Computed values

amorphous FeHfB (atomic ratio Fe:Hf:B = 67:8:25) by r2SCAN meta-GGA (remark: a learned potential made the glass) → mass density ρ_m 8.292 g/cm³, mean number of nearest neighbours 11.9, avg. bond length 2.491 Å, ΔE_f -0.0414 eV per atom
VRu2Ir (No. 40) by r2SCAN meta-GGA → logarithmic derivative of the magnetic moment with respect to volume 7.94, modulus of hydrostatic compression 306 GPa
hcp Cd (P63/mmc), -2.25% uniaxial strain along [11-20], other dimensions held by DFT (PBEsol) → minimum optical phonon frequency ω_min at the Γ point (imaginary modes negative) 41.31 cm^-1, λ_e-ph 0.371, electron mean free path at 300 K 18.37 nm; vs expt.: unstrained Cd (hcp, P63/mmc): electron–phonon coupling constant 0.38
ZnGe(PO4)2 (No. 12), at 300 kelvin by r2SCAN meta-GGA → lattice thermal conductivity at a grain size of 100 nm 3.2 W/mK, isochoric heat capacity Cv 2.47 MJ/(m³ K)
ZrSnGe2 (C2/m) by r2SCAN meta-GGA → mass per unit volume 7.02 g/cm³, energy relative to competing phases 73 meV atom⁻¹, cohesive energy 4.57 eV per atom, DOS(E_F) 0.29 per eV per atom
TmTl(100)/MgO(100) by r2SCAN+rVV10 (remark: this method failed a lab check: work of separation) → W_sep 1.05 J/m^2
Tl2O2ClI (No. 25) by r2SCAN+D3(BJ) (remark: without LO-TO splitting) → maximum zone-center phonon frequency (no LO-TO splitting) 549 cm^-1
MgPbS2 (No. 166) by HSE06 hybrid DFT → a 3.925 Å, cell parameter along the c axis 19.74 Å, mass per unit volume 5.591 g/cm³, average nearest-neighbour interatomic distance 2.735 Å, minimum atomic pair distance r_min 2.664 Å
CeFeW3O12 (P-1) by r2SCAN+U → shortest W–O distance 1.71 Å, shortest Fe–O distance 1.93 Å, shortest Ce–O distance 2.34 Å
Ba3SrRh2O9 (No. 164) by CHGNet 0.3.0 (machine-learned potential) → V/N 16.4 Å³/atom
MoW (P4/nmm), 2 + 2 superlattice by r2SCAN meta-GGA → V/N 15.8 Å³/atom
LaYMn4Ge4 (No. 123) by r2SCAN meta-GGA → V/N 18.9 Å³/atom